DFT results

[r2SCAN] cobalt iron silicide (Co2FeSi) (No. 123): volume of the unit cell (4 atoms) = 43.96 Å³